{"formula": "YRhPdAu", "sg": "No. 47", "xc": "r2SCAN", "imaginary part of the dielectric constant due to interband transitions at 3 eV": 21, "imaginary part of the dielectric constant due to interband transitions at 5 eV": 6.9}
{"formula": "Ba2ZrTe4", "sg": "No. 11", "xc": "r²SCAN+rVV10", "E_hull [meV atom⁻¹]": 90, "atomisation energy per atom [eV per atom]": 4.49, "D_calc [g/cc]": 5.22, "formation enthalpy with spin-orbit coupling [eV per atom]": -1.566}
{"formula": "Pd4Pt4Zn", "sg": "No. 139", "xc": "r2SCAN", "principal component of the electric field gradient at the palladium site [×10²¹ V/m²]": 2.25, "EFG asymmetry parameter η at the Pd site": 0.94, "Pd quadrupolar coupling constant C_Q (absolute value) [MHz]": 35.9, "highest ν_NQR(Pd) [MHz]": 9.59, "principal component of the electric field gradient at the zinc site [×10²¹ V/m²]": -0.85, "EFG asymmetry parameter η at the Zn site": 0.00}
{"formula": "tetragonal Ni2B (101)/trigonal BaMg2As2 (0001) interface", "xc": "r²SCAN+rVV10", "remark": "this method failed a lab check: work of separation", "separation work [J/m2]": 2.08}
{"formula": "Na4Ga3Ge3O12I", "sg": "P-43n", "xc": "r2SCAN", "average second-order on-site IFC of Na atoms [N/m]": 55, "average second-order on-site IFC of Ga atoms [N/m]": 392, "average second-order on-site IFC of Ge atoms [N/m]": 610, "average second-order on-site IFC of O atoms [N/m]": 280, "average second-order on-site IFC of I atoms [N/m]": 33}
{"formula": "Mg2HfPd3", "sg": "No. 65", "xc": "r2SCAN", "imaginary part of the dielectric constant due to interband transitions at 3 eV": 7.0, "imaginary part of the dielectric constant due to interband transitions at 5 eV": 6.5}
{"formula": "NaTl-type LiGa (100)/orthorhombic CaSc2O4 (001) interface", "xc": "r²SCAN+rVV10", "shortest interatomic distance across the interface [Å]": 1.80, "potential step due to the interface dipole [eV]": 0.73}
{"formula": "Mg2HfV2O6", "sg": "Pnma", "case": "double counting: following, bands: pbesol, kelvin: 600", "xc": "PBEsol+DMFT at 600 K", "magnetic-ion contribution to the states at the poorer edge of the DMFT gap (0 if there is no gap or a wide band sets it) [%]": 41}
{"formula": "Rb2Li2SiO4", "sg": "No. 2", "xc": "r2SCAN", "Rb-projected ⟨ω_ph⟩ [1/cm]": 89, "Li-projected ⟨ω_ph⟩ [1/cm]": 452, "Si-projected ⟨ω_ph⟩ [1/cm]": 573, "O-projected ⟨ω_ph⟩ [1/cm]": 436}
{"formula": "Sc4Ir2Ga", "sg": "No. 166", "xc": "r2SCAN", "total DOS at the Fermi energy calculated with SOC [per eV per atom]": 0.51}
{"formula": "InSnTe2", "sg": "No. 166", "xc": "r²SCAN+rVV10", "elastic stiffness C11 [GPa]": 67.6, "elastic stiffness C12 [GPa]": 35.5, "elastic stiffness C13 [GPa]": 39.4, "elastic stiffness C33 [GPa]": 64.2, "elastic stiffness C44 [GPa]": 25.3, "elastic stiffness C14 [GPa]": 9.1}
{"formula": "La3Ni4Ga7", "sg": "No. 12", "xc": "r2SCAN", "E_form [eV per atom]": -0.56}
{"formula": "ZnIn2SnP4", "sg": "No. 121", "xc": "G0W0 from r²SCAN (with r²SCAN's spin-orbit coupling added)", "computed min. direct gap (G0W0, incl. SOC) [eV]": 1.50, "computed E_g,dir − E_g (G0W0+SOC) [eV]": 0.00}
{"formula": "Sr2GaSnN", "sg": "No. 11", "case": "(100) slab", "xc": "r2SCAN", "work function Φ [eV]": 1.99}
{"formula": "LaFeGe3", "sg": "No. 107", "case": "(001) in-plane biaxial strain of -1.5%", "xc": "HSE06", "lowest ω_opt(Γ) (< 0 if imaginary) [1/cm]": 103.7}
{"formula": "Ti2VSi6", "sg": "No. 21", "xc": "r2SCAN", "Fermi-level DOS projected onto Ti 3d orbitals (per eV per Ti atom)": 0.62, "Fermi-level DOS projected onto V 3d orbitals (per eV per V atom)": 0.75, "Fermi-level DOS projected onto Si 3p orbitals (per eV per Si atom)": 0.094}
{"formula": "Sr5Sn2P6", "sg": "No. 55", "xc": "r²SCAN+rVV10", "hole effective mass along c [m_0]": 0.24, "m_h* (∥ b) [m_0]": 2.0, "hole effective mass along [100] [m_0]": 7.0}
{"formula": "Cu2In2TeS3", "sg": "No. 5", "case": "(30-1) slab", "xc": "r2SCAN", "surface energy σ [J/m2]": 0.46}
{"formula": "RbV2Br8", "sg": "No. 2", "xc": "r²SCAN+U+rVV10", "number of electrons in occupied 4p states per Rb atom": 6.0, "barycentre of the filled part of the Rb 4p band referenced to the Fermi energy [eV]": -10.38, "number of electrons in occupied 3d states per V atom": 3.5, "barycentre of the filled part of the V 3d band referenced to the Fermi energy [eV]": -2.49, "number of electrons in occupied 4p states per Br atom": 5.4, "barycentre of the filled part of the Br 4p band referenced to the Fermi energy [eV]": -2.57}
{"formula": "SmCoGa5", "sg": "No. 123", "xc": "r2SCAN", "elastic stiffness C11 [GPa]": 188, "elastic stiffness C12 [GPa]": 40.4, "elastic stiffness C13 [GPa]": 50.5, "elastic stiffness C33 [GPa]": 186, "elastic stiffness C44 [GPa]": 56.2, "elastic stiffness C66 [GPa]": 56.1}
{"formula": "LiBF4·H2O", "sg": "No. 52", "xc": "r2SCAN", "principal component of the electric field gradient at the boron site [×10²¹ V/m²]": -0.071, "EFG asymmetry parameter η at the B site": 0.98, "B quadrupolar coupling constant C_Q (absolute value) [MHz]": 0.070, "highest ν_NQR(B) [MHz]": 0.040, "principal component of the electric field gradient at the oxygen site [×10²¹ V/m²]": -14.5, "EFG asymmetry parameter η at the O site": 0.81}
{"formula": "BaAu", "sg": "No. 62", "xc": "r2SCAN", "elastic stiffness C44 [GPa]": 16.2, "elastic stiffness C55 [GPa]": 14.2, "elastic stiffness C66 [GPa]": 17.1}
{"formula": "RbSc3Hf2N6", "sg": "No. 164", "xc": "r2SCAN", "Wulff area ratio A_{hkl}/A_total for the dominant form [%]": 53, "Wulff shape elongation": 1, "sphericity of the Wulff shape": 0.74}
{"formula": "Ba2YSbO6", "sg": "No. 148", "xc": "GAM", "lowest ω_opt(Γ) (< 0 if imaginary) [1/cm]": 54.39, "average electronic part of the relative permittivity": 4.105, "isotropically averaged refractive index n(λ → ∞)": 2.026, "birefringence (n_e − n_o)": 0.000}